Computed values

hexagonal CaHfN2 [P63/mmc, no. 194] by HSE06 => net moment per formula unit 0.00 μB
UCo2Ge2 [I4/mmm] by r²SCAN => net moment per formula unit 3.93 μB
tetragonal Ti2IrRhCo2Al2 [P-4m2, no. 115] by PBEsol+SOC => net moment per formula unit 1.89 μB
hexagonal MoCo9 [P-6m2, no. 187] by PBEsol (remark: another spin order may be lower) => net moment per formula unit 13.30 μB